[HSE12] Ga2Pd4Mg3 (space group No. 164), -1.2% (0001) biaxial strain: atomic volume = 15.3 Å^3/atom